## rhombohedral Ir4As4TeSe3 in R3
r2SCAN results
unit cell volume (hexagonal axes): 660.8 Å³
number of formula units Z: 3

## MnAsO4 in P21/c
r2SCAN+U results
unit-cell volume (Z = 4): 289.0 Å³

## Ta2MoLi in P4/mmm
LDA results
cell volume (4 atoms): 61.37 Å³

## cubic intermetallic MgScIrPb in F-43m
PBEsol results
unit cell volume: 291.9 Å³
number of formula units Z: 4